First-principles data

[band alignment (HSE06, as a correction to r²SCAN+rVV10)] (001)-oriented BaCdS2 surface (Pnma, no. 62) (remark: about 0.6 eV less on a face of like energy): HSE06 limiting driving force for water splitting at pH 7 on the most stable surface = 0.21 eV